{"formula": "Fe2Ga2S5", "sg": "R-3m", "xc": "r²SCAN+rVV10", "unit cell volume (hexagonal axes) [Å³]": 511.4, "number of atoms in the cell": 27}
{"formula": "rhombohedral BiInS3", "sg": "No. 160", "xc": "rVV10", "unit-cell volume (hexagonal axes) [Å³]": 374.1, "number of atoms in the cell": 15, "volume per atom [Å³]": 24.94}
{"formula": "tetragonal scandium tantalate (ScTaO4)", "sg": "No. 141", "xc": "r²SCAN", "conventional cell volume [Å³]": 315.5, "number of atoms in the cell": 24}
{"formula": "YIrP", "sg": "P-62m", "xc": "GGA-PBEsol", "cell volume (Z = 3) [Å³]": 149.0}
{"formula": "rhombohedral calcium orthoborate (Ca3(BO3)2)", "sg": "No. 167", "xc": "r²SCAN", "unit cell volume (hexagonal axes) [Å³]": 757.0, "number of formula units Z": 6}
{"formula": "tetragonal Ba2SO", "sg": "No. 123", "xc": "PBE+D3(BJ)", "volume of the unit cell (4 atoms) [Å³]": 112.9}
{"formula": "tetragonal Nb2Te", "sg": "No. 129", "xc": "r²SCAN+D4", "volume of the unit cell [Å³]": 130.8, "number of atoms in the cell": 6}
{"formula": "tetragonal Tl2Na2PBr", "sg": "No. 99", "xc": "PET-MAD-S 1.6 (machine-learned potential)", "conventional cell volume [Å³]": 177.9, "number of formula units Z": 1}